Computed values

ScCoSi3 (space group Cmmm); r2SCAN; Sc 3d electron count per atom (filled states) 1.9; DOS-weighted average of E − EF over occupied Sc 3d states -2.22 eV; Co 3d electron count per atom (filled states) 8.1; DOS-weighted average of E − EF over occupied Co 3d states -2.11 eV; Si 3p electron count per atom (filled states) 2.9; DOS-weighted average of E − EF over occupied Si 3p states -3.89 eV
LiAlP4O12 (space group Pbcn); r2SCAN; Al 3p electron count per atom (filled states) 0.7; occupied Al 3p band centre relative to the VBM -5.31 eV; P 3p electron count per atom (filled states) 1.1; occupied P 3p band centre relative to the VBM -5.64 eV; O 2p electron count per atom (filled states) 5.0; occupied O 2p band centre relative to the VBM -2.82 eV
YRhSn (space group P-62m); r2SCAN; Sn 5p electron count per atom (filled states) 2.8; DOS-weighted average of E − EF over occupied Sn 5p states -2.77 eV
C4H12Cl4FeN (space group Pma2); r2SCAN+rVV10; N 2p electron count per atom (filled states) 2.3; occupied N 2p band centre relative to the VBM -5.57 eV; H 1s electron count per atom (filled states) 0.6; occupied H 1s band centre relative to the VBM -4.63 eV; Fe 3d electron count per atom (filled states) 6.0; occupied Fe 3d band centre relative to the VBM -3.50 eV
Hf3Cr2Ga6 (space group Pmmn); r2SCAN; Ga 4p electron count per atom (filled states) 2.2; DOS-weighted average of E − EF over occupied Ga 4p states -3.53 eV
C12H8F2N2 (space group P21/c); r2SCAN+rVV10; F 2p electron count per atom (filled states) 5.2; occupied F 2p band centre relative to the VBM -6.21 eV
Nb2V4Zn3N3 (space group C2/c); r2SCAN; N 2p electron count per atom (filled states) 4.1; DOS-weighted average of E − EF over occupied N 2p states -6.39 eV
La2Rh4BiSb3 (space group P-4m2); r2SCAN; La 5d electron count per atom (filled states) 2.1; DOS-weighted average of E − EF over occupied La 5d states -2.38 eV; La 4f electron count per atom (filled states) 0.2; DOS-weighted average of E − EF over occupied La 4f states -1.73 eV; Rh 4d electron count per atom (filled states) 8.5; DOS-weighted average of E − EF over occupied Rh 4d states -2.58 eV
Y3Mg2AgAu2In (space group Amm2); r2SCAN; In 5s electron count per atom (filled states) 1.3; DOS-weighted average of E − EF over occupied In 5s states -5.80 eV; In 5p electron count per atom (filled states) 2.8; DOS-weighted average of E − EF over occupied In 5p states -2.30 eV
CsCu2I2Br (space group P21/m); r2SCAN+rVV10; Cs 5p electron count per atom (filled states) 6.0; occupied Cs 5p band centre relative to the VBM -8.51 eV; Cu 3d electron count per atom (filled states) 9.9; occupied Cu 3d band centre relative to the VBM -1.28 eV; I 5p electron count per atom (filled states) 5.6; occupied I 5p band centre relative to the VBM -2.68 eV
ZrIrSi (space group Pnma); r2SCAN; Zr 4d electron count per atom (filled states) 3.1; DOS-weighted average of E − EF over occupied Zr 4d states -2.68 eV; Ir 5d electron count per atom (filled states) 8.0; DOS-weighted average of E − EF over occupied Ir 5d states -3.58 eV; Si 3p electron count per atom (filled states) 2.9; DOS-weighted average of E − EF over occupied Si 3p states -4.10 eV
SbAs2P (space group Pm); r2SCAN+rVV10; As 4p electron count per atom (filled states) 3.2; DOS-weighted average of E − EF over occupied As 4p states -4.07 eV; P 3p electron count per atom (filled states) 3.5; DOS-weighted average of E − EF over occupied P 3p states -3.86 eV
La8RhGa2 (space group C2/m); r2SCAN; La 5d electron count per atom (filled states) 2.2; DOS-weighted average of E − EF over occupied La 5d states -1.34 eV; La 4f electron count per atom (filled states) 0.1; DOS-weighted average of E − EF over occupied La 4f states -1.07 eV; Rh 4d electron count per atom (filled states) 8.3; DOS-weighted average of E − EF over occupied Rh 4d states -2.59 eV
La2PdPt (space group Amm2); r2SCAN; Pt 5d electron count per atom (filled states) 8.9; DOS-weighted average of E − EF over occupied Pt 5d states -3.43 eV
GaUBr6 (space group C2/m); r2SCAN+rVV10; Br 4p electron count per atom (filled states) 5.1; occupied Br 4p band centre relative to the VBM -2.31 eV
TlSrInF6 (space group Imma); r2SCAN; In 5p electron count per atom (filled states) 0.5; occupied In 5p band centre relative to the VBM -3.32 eV; F 2p electron count per atom (filled states) 5.7; occupied F 2p band centre relative to the VBM -2.07 eV